First-principles data

strontium dioxide (Cmcm) by HSE06+BSE => lowest direct exciton binding energy 2.595 eV
cadmium(II) telluride, migration of the antimony interstitial, zinc-blende, triply positive by HSE06 (remark: this method missed its lab check) => energy barrier for migration in three dimensions 0.57 eV